{"formula": "orthorhombic SnCo2Sc2", "sg": "Cmmm", "xc": "r²SCAN", "cell volume V (Z = 2) [Å³]": 175.3}